First-principles data

r²SCAN predicts that BaPd$_2$Ge in R$\bar{3}$m has a calculated band gap of 0.00 eV.